First-principles data

| formula | space group | system | theory | result |
|---|---|---|---|---|
| Co2Al2Ge | P-3m1 | - | LDA (VWN) | DOS near EF (about ±0.2 eV) 0.621 states/eV per atom |
| Pd6CuAl2 | Fmmm | - | DFT (PBEsol) | DOS near EF (about ±0.2 eV) 0.343 states/eV per atom; G_Hill 63.33 GPa; VRH-averaged elastic modulus E 170.4 GPa; Poisson's ratio (Voigt–Reuss–Hill average) 0.345; longitudinal wave speed cL in a polycrystal 5.164 km s⁻¹; transverse elastic wave velocity in the polycrystal 2.510 km s⁻¹ |
| TaWMo2C4 | P3m1 | (11-20) surface, 7.3 Å film | r²SCAN+SOC | DOS near EF (about ±0.2 eV) 0.510 states/eV per atom |
| YbFeGe | C2/m | (010) surface plane, 8.2 Å film | r2SCAN meta-GGA | DOS near EF (about ±0.2 eV) 1.838 states/eV per atom; spin polarization around the Fermi energy -43.46 %; maximum local spin moment 2.834 μ_B |
| Nb2MoS2Se4 | P3m1 | +1.2% uniaxial strain along [11-20] | MS-PBEl | DOS near EF (about ±0.2 eV) 0.566 states/eV per atom |
| TiPdPtAu | I-4m2 | - | optPBE-vdW | DOS near EF (about ±0.2 eV) 0.415 states/eV per atom; Fermi velocity averaged over the Fermi surface 4.552 10⁵ m/s; Drude plasma energy ħω_p averaged over directions 4.072 eV; ωp (basal plane) 3.715 eV; Drude ħω_p (c-axis component) 4.704 eV; directionally averaged resistivity–mean free path product 15.34 10⁻¹⁶ Ω m² |
| Ca3LaSe4 | Cmmm | -2.25% uniaxial strain along [010] | r2SCAN meta-GGA | DOS near EF (about ±0.2 eV) 0.270 states/eV per atom; strain energy Es 5.889 meV per atom; uniaxial tensile stress (negative in compression) -3.217 GPa |
| TiMo4 | C2/m | +1% biaxial strain in the (010) plane | r2SCAN meta-GGA | DOS near EF (about ±0.2 eV) 0.596 states/eV per atom; strain energy Es 3.101 meV per atom; average in-plane stress (tensile positive) 3.409 GPa |
| MgAg6Al | P4/mmm | - | HSE12s | DOS near EF (about ±0.2 eV) 0.273 states/eV per atom |
| RuNiCuAl2 | I4mm | - | DFT (PBEsol) | DOS near EF (about ±0.2 eV) 0.443 states/eV per atom; G_Hill 92.38 GPa; VRH-averaged elastic modulus E 237.6 GPa; stiffness matrix element C11 266.9 GPa; stiffness matrix element C12 145.7 GPa; stiffness matrix element C13 143.9 GPa |
| Fe2PdNi5 | Pmmm | - | DFT (PBEsol) | DOS near EF (about ±0.2 eV) 0.769 states/eV per atom; spin polarization around the Fermi energy -61.09 %; maximum local spin moment 2.915 μ_B |
| Fe7Pb | I4/mmm | - | r2SCAN meta-GGA | DOS near EF (about ±0.2 eV) 0.532 states/eV per atom; spin polarization around the Fermi energy -33.78 %; maximum local spin moment 2.692 μ_B |